Crystal; Space group; System; Method; Result; experimental value
InWO4; Pnma; start: r²SCAN; GW (G0W0@r2SCAN); theoretical band gap 5.3 eV; -
ilmenite FeTiO3; -; -; PBE+D3, under hydrostatic pressure; bulk modulus 191 GPa; bulk modulus 170 GPa (ilmenite, 298 K)